Calculated properties

Task: estimate the MACE-MPA-0 (machine-learned potential) result for CoCuGeSi in Pm.
Answer: lowest optical phonon at the zone centre (negative if imaginary) 102.3 cm⁻¹

Task: estimate the MACE-MPA-0 (machine-learned potential) result for Ta2MoN3 in P-62m.
Answer: lowest optical phonon at the zone centre (negative if imaginary) 41.53 cm⁻¹

Task: estimate the DFT-PBEsol result for AlBPSb in P3m1 (at 12 GPa).
Answer: lowest optical phonon at the zone centre (negative if imaginary) 59.07 cm⁻¹, mean lattice thermal conductivity at 300 K 57.81 W/(m K), lattice thermal conductivity across the c axis at 300 K 69.37 W/(m K), lattice thermal conductivity along the c axis at 300 K 34.70 W/(m K) and mean lattice thermal conductivity at 300 K with a single isotope of each element 59.54 W/(m K)

Task: estimate the DFT (LDA) result for KSnBi in P63mc.
Answer: lowest optical phonon at the zone centre (negative if imaginary) 29.41 cm⁻¹

Q: What does DFT-PBE give for ScAlN2 in P4/mmm (-2% biaxial strain in the (001) plane)?
A: The lowest optical phonon at the zone centre (negative if imaginary) is -117.1 cm⁻¹.

Task: estimate the DFT-r2SCAN result for hexagonal close-packed rhenium ((0001) biaxial strain, ε$_∥$ = +2.4%, ε$_⊥$ = 0).
Answer: lowest optical phonon at the zone centre (negative if imaginary) -60.56 cm⁻¹

Task: estimate the vdW-DF-cx result for wurtzite BP in P63mc.
Answer: lowest optical phonon at the zone centre (negative if imaginary) 207.2 cm⁻¹

Task: estimate the DFT-PBEsol result for TaRuNiAl in P4mm.
Answer: lowest optical phonon at the zone centre (negative if imaginary) 134.1 cm⁻¹

Q: What does DFT-PBEsol give for GaB2As2Sb in I-4m2?
A: The lowest optical phonon at the zone centre (negative if imaginary) is 85.47 cm⁻¹, the mean lattice thermal conductivity at 300 K is 56.91 W/(m K), the lattice thermal conductivity across the c axis at 300 K is 66.58 W/(m K) and the mean lattice thermal conductivity at 300 K with a single isotope of each element is 60.24 W/(m K).

Task: estimate the DFT-PBEsol result for titanium orthosilicate (TiSiO$_4$) in F$\bar{4}$3m (remark: doubtful).
Answer: lowest optical phonon at the zone centre (negative if imaginary) 17.80 cm⁻¹

Q: What does DFT-PBEsol give for CsLuF4 in R-3m?
A: The lowest optical phonon at the zone centre (negative if imaginary) is 52.14 cm⁻¹.

Q: What does DFT-PBEsol give for 3C-silicon carbide in F$\bar{4}$3m (+1.2% uniaxial strain parallel to [110])?
A: The lowest optical phonon at the zone centre (negative if imaginary) is 774.5 cm⁻¹.